Calculated properties

## MnFe4PdCo2 (Pmmm)
PBEsol results
density of states N(E) averaged over approximately EF ± 0.2 eV: 1.016 states/eV per atom
spin polarisation of the electronic states near the Fermi level: -26.35 %
maximum local spin moment: 2.673 μB